Simulation summary

BaCaAu2As2 in C2/m was studied in hybrid DFT (HSE06), where its unit cell volume equals 297.5 Å³ and its number of formula units Z equals 2.

Cs5AuSn4 in R-3 was studied in r2SCANh, where its unit cell volume (hexagonal axes, Z = 6) equals 3138 Å³.